Calculated properties

| formula | space group | theory | remark | result |
|---|---|---|---|---|
| Ti4PN2 | Cmcm | r²SCAN | - | Ti 3d contribution to N(EF) in states per eV per Ti atom 0.93; P 3p contribution to N(EF) in states per eV per P atom 0.078; N 2p contribution to N(EF) in states per eV per N atom 0.076 |
| ScZn₂Ga | #63 | r²SCAN | - | plasma energy 3.36 eV; root mean square (RMS) electron velocity on the Fermi surface 3.98 ×10⁵ m/s; bulk resistivity × electron mean free path 19.1 ×10⁻¹⁶ Ω m²; lowest free-carrier plasma energy 2.16 eV; largest principal value of ωp 4.28 eV; electrical resistivity times electron mean free path (ρ·λ) for transport along the best axis 12.8 ×10⁻¹⁶ Ω m² |
| Ag₅Au₃ | #123 | SOGGA11 | - | density of states N(E) averaged over approximately EF ± 0.2 eV 0.262 states/eV per atom |
| Sm3Si2O6Cl5 | C2/m | r²SCAN | - | Vzz(Si) 3.95 ×10²¹ V/m²; EFG asymmetry (Si) 0.65 |
| InGa₂Te₂Se | #8 | r2SCAN+D3(BJ) | - | shortest Se–X distance (X in the first shell) 2.461 Å; longest Se–neighbour distance in the first coordination sphere 2.661 Å |
| amorphous Al0.8Si0.2O1.6 on GaN | - | r²SCAN | a learned potential made the glass | mass density of the insulator 2.62 g/cm3; ε_inf (insulator) 2.45 |
| ScCuAl | #189 | r²SCAN | - | elastic stiffness constant C11 183 GPa; elastic stiffness constant C12 43.7 GPa; elastic stiffness constant C13 96.9 GPa; elastic stiffness constant C33 109 GPa; elastic stiffness constant C44 95.6 GPa |
| GeV2O6 | P-1 | r2SCAN+U | - | E_above_hull 61 meV atom⁻¹; mass density 4.83 g/cm3 |